Computed values

Calculations on GeS₂ (germanium disulfide) (No. 137) with r2SCAN+rVV10 yield an E_exf of 17.6 meV/Å², an energy per atom required to isolate a layer from the bulk of 71 meV per atom, a monolayer IP of 5.91 eV and an E_vac − E_CBM (monolayer) of 4.02 eV. Calculations on In₂Te₅ (diindium pentatelluride) (No. 15) with r2SCAN+rVV10 yield an E_exf of 18.7 meV/Å², an energy per atom required to isolate a layer from the bulk of 96 meV per atom and a monolayer IP of 5.22 eV. Calculations on AlSiS (R-3m) with r2SCAN+rVV10 yield an E_exf of 15.3 meV/Å², an energy per atom required to isolate a layer from the bulk of 30 meV per atom, a monolayer IP of 4.79 eV and an E_vac − E_CBM (monolayer) of 3.55 eV. With r2SCAN+rVV10, we obtain for GaSi₂HS (No. 160) an E_exf of 12.8 meV/Å², an energy per atom required to isolate a layer from the bulk of 31 meV per atom, a ΔV_vac across the monolayer of 0.56 eV, a monolayer thickness between outermost atomic centers of 5.67 Å and a relaxation strain of the exfoliated layer of 0.0 %. With r2SCAN+rVV10, we obtain for TiSe₅ (No. 63) an E_exf of 17.7 meV/Å² and an exfoliation energy without dispersion correction of 3.94 meV/Å². With r2SCAN+rVV10, we obtain for NbSe₃ (niobium triselenide) (No. 63) an E_exf of 24.8 meV/Å², an energy per atom required to isolate a layer from the bulk of 57 meV per atom, an exfoliation energy relative to a lower-energy bulk stacking of 26.8 meV/Å², a Fermi-level DOS of the isolated layer of 0.32 per eV per atom and a single-layer work function Φ of 4.79 eV. With r2SCAN+rVV10, we obtain for Nb3SeCl7 (P3m1) an E_exf of 14.5 meV/Å², an energy per atom required to isolate a layer from the bulk of 53 meV per atom, a ΔV_vac across the monolayer of 0.60 eV, a monolayer thickness between outermost atomic centers of 3.49 Å and a relaxation strain of the exfoliated layer of 0.0 %. Calculations on V₃S₂ (No. 139) with r2SCAN+rVV10 yield an E_exf of 32.4 meV/Å², an energy per atom required to isolate a layer from the bulk of 63 meV per atom, a Fermi-level DOS of the isolated layer of 0.60 per eV per atom, a single-layer work function Φ of 4.48 eV and a net magnetisation M of the isolated layer of 0.75 μB per formula unit. With r2SCAN+rVV10, we obtain for KSr₂Cr₄P₄ (No. 129) an E_exf of 30.9 meV/Å² and an exfoliation energy without dispersion correction of 22.9 meV/Å². Calculations on brucite magnesium hydroxide (No. 164) with r2SCAN+rVV10 yield an E_exf of 35.2 meV/Å² and an exfoliation energy without dispersion correction of 21.5 meV/Å². Calculations on Bi₂In₂Te₅ (No. 164) with vdW-DF-cx yield an E_exf of 26.2 meV/Å², a monolayer ionization potential of 4.975 eV, a total magnetic moment per area of an isolated single layer of 0 μB per nm², a calculated ΔEg (free-standing 1L − bulk) of 0.00 eV and a vacuum potential step across an isolated monolayer of 0.00 eV. With r2SCAN+rVV10, we obtain for U(HPO3)2 (P-3m1) an E_exf of 16.8 meV/Å², an energy per atom required to isolate a layer from the bulk of 44 meV per atom and a monolayer IP of 4.34 eV. With r2SCAN+rVV10, we obtain for CaLaCu (No. 107) an E_exf of 79.4 meV/Å², an energy per atom required to isolate a layer from the bulk of 340 meV per atom, a Fermi-level DOS of the isolated layer of 0.71 per eV per atom, a ΔV_vac across the monolayer of 0.10 eV and a monolayer thickness between outermost atomic centers of 3.40 Å. With r2SCAN+rVV10, we obtain for SmBr3 (Cmcm) (remark: 4f levels left out) an E_exf of 15.1 meV/Å², an energy per atom required to isolate a layer from the bulk of 69 meV per atom, a monolayer IP of 7.17 eV, an E_vac − E_CBM (monolayer) of 3.76 eV and a monolayer thickness between outermost atomic centers of 4.33 Å. Calculations on PdSO₃ (palladium sulfite) (No. 12) with r2SCAN+rVV10 yield an E_exf of 18.1 meV/Å², an energy per atom required to isolate a layer from the bulk of 40 meV per atom, a monolayer IP of 5.99 eV, an E_vac − E_CBM (monolayer) of 5.24 eV and a monolayer thickness between outermost atomic centers of 4.21 Å. With r2SCAN+rVV10, we obtain for NbSe₂ICl (No. 2) an E_exf of 15.8 meV/Å², an energy per atom required to isolate a layer from the bulk of 63 meV per atom and an exfoliation energy relative to a lower-energy bulk stacking of 16.0 meV/Å². With r2SCAN+rVV10, we obtain for Sr₂Au (No. 12) an E_exf of 48.8 meV/Å², an energy per atom required to isolate a layer from the bulk of 259 meV per atom, a Fermi-level DOS of the isolated layer of 0.64 per eV per atom, a single-layer work function Φ of 3.07 eV and a net magnetisation M of the isolated layer of 0.25 μB per formula unit. Calculations on BaScP (P4/nmm) with r2SCAN+rVV10 yield an E_exf of 43.6 meV/Å², an energy per atom required to isolate a layer from the bulk of 132 meV per atom, a Fermi-level DOS of the isolated layer of 0.51 per eV per atom, a single-layer work function Φ of 2.84 eV and a net magnetisation M of the isolated layer of 0.15 μB per formula unit. Calculations on YC (C2/m) with r2SCAN+rVV10 yield an E_exf of 107.9 meV/Å², an energy per atom required to isolate a layer from the bulk of 318 meV per atom, a Fermi-level DOS of the isolated layer of 0.51 per eV per atom, a single-layer work function Φ of 3.88 eV and a monolayer thickness between outermost atomic centers of 3.11 Å. With r2SCAN+rVV10, we obtain for Sn₂P₂O₇ (tin(II) pyrophosphate) (No. 15) an E_exf of 17.4 meV/Å², an energy per atom required to isolate a layer from the bulk of 44 meV per atom and a monolayer IP of 6.32 eV. Calculations on CdI2-type hafnium disulfide with r2SCAN+D4 yield an E_exf of 13.4 meV/Å² and an exfoliation energy without dispersion correction of 3.91 meV/Å². With r2SCAN+rVV10, we obtain for NbSe₂ (niobium diselenide) (No. 59) an E_exf of 24.34 meV/Å². Calculations on ZrSeSBr₂ (No. 2) with r2SCAN+rVV10 yield an E_exf of 13.9 meV/Å², an energy per atom required to isolate a layer from the bulk of 58 meV per atom, a monolayer IP of 6.21 eV and an E_vac − E_CBM (monolayer) of 4.35 eV. Calculations on TaSeCl (No. 157) with vdW-DF-cx yield an E_exf of 20.6 meV/Å². With r2SCAN+rVV10, we obtain for Ta2NiSe5 (Cmcm) an E_exf of 20.3 meV/Å², an energy per atom required to isolate a layer from the bulk of 69 meV per atom, a Fermi-level DOS of the isolated layer of 0.20 per eV per atom, a monolayer band overlap of 0.06 eV and a single-layer work function Φ of 5.11 eV. Calculations on Cu2HfS3 (P21/m) with r2SCAN+rVV10 yield an E_exf of 19.2 meV/Å², an energy per atom required to isolate a layer from the bulk of 63 meV per atom and a monolayer IP of 5.36 eV. With r2SCAN+rVV10, we obtain for Sb2TeSe2 (R-3m) an E_exf of 19.8 meV/Å², an energy per atom required to isolate a layer from the bulk of 58 meV per atom and a monolayer IP of 5.63 eV. With r2SCAN+rVV10, we obtain for SiTe (silicon monotelluride) (No. 166) an E_exf of 57.8 meV/Å², an energy per atom required to isolate a layer from the bulk of 373 meV per atom, a ΔV_vac across the monolayer of 0.57 eV and a monolayer thickness between outermost atomic centers of 1.52 Å. Calculations on Bi₂Se (No. 164) with r2SCAN+rVV10 yield an E_exf of 35.6 meV/Å² and an exfoliation energy without dispersion correction of 19.05 meV/Å². Calculations on Nb₃Br₇Cl (No. 156) with r2SCAN+rVV10 yield an E_exf of 16.0 meV/Å², an energy per atom required to isolate a layer from the bulk of 63 meV per atom, a ΔV_vac across the monolayer of 0.27 eV and a net magnetisation M of the isolated layer of 1 μB per formula unit. With optB86b-vdW, we obtain for Sn₅Se₆ (No. 166) an E_exf of 26.8 meV/Å². Calculations on Si2HI (P21) with r2SCAN+rVV10 yield an E_exf of 12.2 meV/Å², an energy per atom required to isolate a layer from the bulk of 40 meV per atom, a monolayer IP of 5.26 eV and an E_vac − E_CBM (monolayer) of 3.76 eV.